crystal & symmetry & method & result \\
\hline
Ba$_3$Rh & Cmcm & PBEsol & unit-cell volume (16 atoms) 641.3 Å³ \\
Ba2Zn2SiAl & P-6m2 & PBEsol & unit-cell volume (6 atoms) 163.2 Å³ \\
Cd$_3$Hg$_5$S$_6$Se$_2$ & P3m1 & PBEsol & unit-cell volume 415.1 Å³; number of atoms in the cell 16; volume per atom 25.94 Å³ \\
La3Tl & Pm-3m & PET-MAD-S 1.6 (machine-learned potential) & unit-cell volume (Z = 1) 130.9 Å³ \\
RuNiGe$_2$ & P4/mmm & PBEsol & unit-cell volume (4 atoms) 52.06 Å³ \\
Ta$_2$BS$_2$ & P$\bar{3}$m1 & r2SCAN & unit-cell volume 85.65 Å³; number of atoms in the cell 5; volume per atom 17.13 Å³ \\
ScPtCu & I4mm & PBEsol & unit-cell volume 93.42 Å³; number of formula units Z 2 \\
LiCrS2 & R3m & r²SCAN+rVV10 & unit-cell volume (hexagonal axes) 204.7 Å³; number of formula units Z 3; volume per atom 17.06 Å³ \\
V2RhC & P63/mmc & LDA & unit-cell volume 87.53 Å³; number of formula units Z 2; volume per atom 10.94 Å³ \\
SrGe$_2$P$_2$ & R$\bar{3}$m & r²SCAN+rVV10 & unit-cell volume (hexagonal axes, 15 atoms) 327.4 Å³ \\
YZr$_2$Te$_3$ & I4/mmm & r²SCAN+rVV10 & unit-cell volume (Z = 2) 333.1 Å³ \\
Sc$_2$NiPtSe$_7$ & Imma & PET-OMat-S (machine-learned potential) & unit-cell volume 956.6 Å³; number of formula units Z 4 \\
BeCN$_2$ & Amm2 & r²SCAN+rVV10 & unit-cell volume 72.80 Å³; number of formula units Z 2; volume per atom 9.100 Å³ \\
Hf$_2$CoAu & P2$_1$/m & SevenNet-l3i5 (machine-learned potential) & unit-cell volume 144.7 Å³; number of atoms in the cell 8 \\
Zn$_{18}$GaHf$_5$Zr$_{15}$N$_{40}$ & P1 & r2SCAN & unit-cell volume (79 atoms) 977.2 Å³ \\
ScZrMo$_2$C$_3$ & Cm & r2SCAN & unit-cell volume 183.5 Å³; number of formula units Z 2; volume per atom 13.11 Å³ \\